First-principles data

At the rSCAN level, Ti<sub>2</sub>NbC<sub>2</sub>Si in #186 shows a volume of the unit cell (12 atoms) of 146.7 Å³.
At the GGA-PBEsol level, NbMnGe in #189 shows a unit-cell volume (9 atoms) of 128.3 Å³.
According to r²SCAN, copper(II) selenide in #166 has a unit cell volume (hexagonal axes) of 491.8 Å³ and a number of atoms in the cell of 24.
According to r²SCAN, Cs<sub>2</sub>Rb<sub>2</sub>AuI<sub>2</sub>Br in #65 has a unit cell volume (Z = 2) of 808.2 Å³.
At the GGA-PBEsol level, CaCdZn2S4 in Amm2 shows a unit cell volume (Z = 2) of 367.5 Å³.
At the HSE level, L10 AuCu shows a conventional cell volume of 29.64 Å³, a number of formula units Z of 1 and a volume per atom of 14.82 Å³.
According to PET-OMAD-S (machine-learned potential), Nb<sub>4</sub>SiC<sub>3</sub> MAX phase has a cell volume V (Z = 2) of 197.7 Å³ and a volume per atom of 12.35 Å³.
At the r²SCAN level, HfCuP in #187 shows a unit cell volume of 43.97 Å³, a number of atoms in the cell of 3 and a volume per atom of 14.66 Å³.